Computed values

Sn4S2TeSe5 (space group Pm) | PBE+D3(BJ) | volume of the unit cell (12 atoms): 306.6 Å³
SrMg2Pd2 intermetallic (space group No. 129) | r2SCAN meta-GGA | conventional cell volume (Z = 2): 222.3 Å³ | volume per atom: 22.23 Å³
Ni8B3C (space group No. 89) | r2SCAN meta-GGA | cell volume (Z = 1): 102.0 Å³ | volume per atom: 8.500 Å³
SrCa3Mn8O16 (strontium calcium manganese oxide) (space group No. 11) | r²SCAN+U | volume of the unit cell: 627.8 Å³ | number of formula units Z: 2
TaNb2Ge6 (space group C222) | DFT (PBEsol) | unit cell volume: 285.3 Å³ | number of formula units Z: 2
rubidium hexafluororuthenate(V) (space group No. 166) | PET-OMat-S (machine-learned potential) | volume of the conventional unit cell (hexagonal axes, Z = 3): 421.0 Å³
GaCrF6 (space group P312) | r²SCAN+U | unit-cell volume (8 atoms): 87.28 Å³
YW4B (yttrium tungsten boride) (space group No. 119) | r2SCAN meta-GGA | cell volume V: 2353 Å³ | number of atoms in the cell: 144
Zr5Li intermetallic (space group No. 123) | r²SCAN+SOC | cell volume V: 134.7 Å³ | number of formula units Z: 1
Si7O2N7H3 (space group No. 1) | r2SCAN meta-GGA | unit cell volume: 226.7 Å³ | number of formula units Z: 1 | volume per atom: 11.93 Å³
Zr2IrNi3 intermetallic (space group No. 166) | HSE06 hybrid DFT | conventional cell volume (hexagonal axes, 18 atoms): 260.3 Å³ | volume per atom: 14.46 Å³
CaIn2 intermetallic (space group No. 194) | r2SCAN meta-GGA | unit cell volume: 162.2 Å³ | number of formula units Z: 2 | volume per atom: 27.03 Å³
CrWCu8 intermetallic (space group No. 10) | DFT (PBEsol) | cell volume: 118.9 Å³ | number of formula units Z: 1
TaRuNi4 (space group F-43m) | MS-B86bl | conventional cell volume: 285.9 Å³ | number of atoms in the cell: 24
UScPo3 (space group Cmcm) | r²SCAN+rVV10 | volume of the unit cell: 650.4 Å³ | number of atoms in the cell: 20 | volume per atom: 32.52 Å³
YPSe (space group No. 11) | DFT (PBEsol) | unit cell volume (Z = 2): 122.1 Å³
B2 NiAl (space group Pm-3m) | HSEsol | cell volume V (Z = 1): 23.04 Å³ | volume per atom: 11.52 Å³
LiVCl3 (space group P6322) | r²SCAN+U+rVV10 | volume of the conventional unit cell: 197.3 Å³ | number of formula units Z: 2
CaAgF4 (calcium silver fluoride) (space group No. 140) | HSE06 hybrid DFT | conventional cell volume (Z = 4): 334.3 Å³
Fe2NiTe3 (iron nickel telluride) (space group No. 167) | DFT (PBEsol) | volume of the conventional unit cell (hexagonal axes, Z = 6): 607.0 Å³ | volume per atom: 16.86 Å³
Pd2CuAu intermetallic (space group No. 123) | EAM (force field) | unit cell volume: 58.78 Å³ | number of formula units Z: 1
SnZrSiGeO7 (space group No. 1) | r2SCAN meta-GGA | unit cell volume: 145.6 Å³ | number of atoms in the cell: 11 | volume per atom: 13.24 Å³
Ba2SrNa intermetallic (space group No. 99) | r²SCAN+SOC | unit cell volume (4 atoms): 231.6 Å³
Co6SiGe3 (space group No. 8) | PET-OMAD-S (machine-learned potential) | unit cell volume (20 atoms): 241.8 Å³
Ni2VP3 (nickel vanadium phosphide) (space group No. 26) | r2SCAN meta-GGA | volume of the unit cell: 146.1 Å³ | number of atoms in the cell: 12
GeSi2N4 (space group No. 74) | r2SCAN meta-GGA | cell volume V: 246.5 Å³ | number of formula units Z: 4 | volume per atom: 8.804 Å³
B4Al4NP7 (space group Cm) | DFT (PBE) | volume of the conventional unit cell (Z = 2): 478.0 Å³
Hg5Zn3S4Se4 (space group Cm) | r2SCAN meta-GGA | conventional cell volume: 805.1 Å³ | number of formula units Z: 2 | volume per atom: 25.16 Å³
CoFeN2 (space group P-4m2) | DFT (PBEsol) | unit cell volume (Z = 1): 36.81 Å³
CoV3Sb2(PO4)6 (space group P1) | r²SCAN+U | conventional cell volume: 469.4 Å³ | number of atoms in the cell: 36
Ni6Ga2Al intermetallic (space group No. 12) | DFT (PBEsol) | conventional cell volume (18 atoms): 204.8 Å³ | volume per atom: 11.38 Å³
zinc pertechnetate (space group No. 164) | rev-vdW-DF2 | volume of the conventional unit cell (11 atoms): 176.2 Å³